Simulation summary

SrAg2F11 [I4/mcm]
functional: r2SCAN meta-GGA
theoretical bandgap: 0.79 eV

ZrIr<sub>2</sub>Pd [P4/mmm], cell parameters taken from ZrIr<sub>2</sub>Ni
functional: HSE12s
theoretical bandgap: 0.00 eV

Pb<sub>2</sub>CaB<sub>6</sub>O<sub>12</sub> [R-3]
functional: HSE06 hybrid DFT
theoretical bandgap: 5.82 eV

monoclinic Ga<sub>2</sub>Se<sub>3</sub>, ε<sub>biax</sub> = +3% in the (010) plane
functional: GLLB-SC
theoretical bandgap: 2.12 eV
experiment: unstrained Ga2Se3 (β, Cc): band gap 1.98 eV (300 K, indirect, optical absorption)

CFN [Pmmn], P = 1.5 GPa
functional: DD-r2SCANH
theoretical bandgap: 10.25 eV

NaMgCuH4 [P21/m]
functional: HSE06 hybrid DFT
theoretical bandgap: 3.63 eV

Zn2MoO4(TeO3) [P21]
functional: PBE0
theoretical bandgap: 5.63 eV

Sc<sub>6</sub>V<sub>6</sub>C<sub>2</sub>NH [Ima2]
functional: r2SCAN meta-GGA
theoretical bandgap: 0.00 eV